| formula | symmetry | theory | remark | result |
|---|---|---|---|---|
| tetragonal holmium oxychloride | P4/nmm, tetragonal | r²SCAN | - | volumetric mass density 7.22 g/cm^3; energy above the convex hull of competing phases 24 meV/atom |
| triclinic BaRuO<sub>4</sub>F | P-1, triclinic | r²SCAN | - | volumetric mass density 4.60 g/cm^3 |
| rhombohedral RbFeF<sub>6</sub> | R-3m, rhombohedral | HSE06 | - | volumetric mass density 3.249 g/cm^3; average distance from each atom to its closest neighbor 1.906 Å; cell length a 7.721 Å; cell length c 7.583 Å; average distance from the Fe site to its 6 nearest neighbors 1.742 Å |
| orthorhombic Fe<sub>14</sub>CoIn | Cmmm, orthorhombic | GGA-PBEsol | - | volumetric mass density 8.618 g/cm^3; average distance from each atom to its closest neighbor 2.423 Å; cell length a 5.711 Å; b-axis length 8.055 Å; cell length c 8.004 Å; average distance from the In site to its 14 nearest neighbors 2.656 Å |
| EuTa2S6 | C2/c | r²SCAN | - | volumetric mass density 5.82 g/cm^3; energy above the convex hull of competing phases 95 meV/atom; cohesive energy 5.29 eV atom⁻¹; density of states at the Fermi energy 0.22 per eV per atom |
| monoclinic NaCa<sub>15</sub>Y<sub>31</sub>GeO<sub>64</sub> | Cm, monoclinic | r²SCAN | - | volumetric mass density 4.24 g/cm^3; energy above the convex hull of competing phases 73 meV/atom; cohesive energy 6.63 eV atom⁻¹ |
| amorphous Ga<sub>0.16</sub>Se<sub>0.38</sub>S<sub>0.46</sub> | - | r2SCAN+rVV10 | a learned potential made the glass | gravimetric density 3.443 g/cm^3; tensile modulus 17.170 GPa; ⟨CN⟩ 2.437; bond length averaged over all bonds 2.277 Å; energy of formation ΔE<sub>f</sub> -0.176 eV atom⁻¹ |
| tetragonal Hf<sub>5</sub>N<sub>4</sub> | I4/m, tetragonal | r²SCAN | - | volumetric mass density 13.62 g/cm^3; energy above the convex hull of competing phases 43 meV/atom; cohesive energy 7.37 eV atom⁻¹; density of states at the Fermi energy 0.44 per eV per atom |
| Ni2FeRuO6 | R3 | r2SCAN+U | - | volumetric mass density 6.07 g/cm^3; energy above the convex hull of competing phases 10 meV/atom |
| trigonal VGaGe | P3<sub>1</sub>12, trigonal | GGA-PBEsol | - | volumetric mass density 7.469 g/cm^3; average distance from each atom to its closest neighbor 2.574 Å; cell length a 4.767 Å; cell length c 6.551 Å; average distance from the Ga site to its 10 nearest neighbors 2.689 Å |
| amorphous Ge<sub>0.15</sub>Sb<sub>0.17</sub>Te<sub>0.47</sub>S<sub>0.21</sub> | - | r2SCAN+rVV10 | a learned potential made the glass | gravimetric density 4.966 g/cm^3; tensile modulus 18.626 GPa; ⟨CN⟩ 2.547; bond length averaged over all bonds 2.634 Å; energy of formation ΔE<sub>f</sub> -0.057 eV atom⁻¹ |
| cubic Hg<sub>3</sub>Sn | Pm-3m, cubic | r2SCAN+rVV10 | - | volumetric mass density 12.35 g/cm^3; cohesive energy 1.32 eV atom⁻¹; density of states at the Fermi energy 0.484 per eV per atom |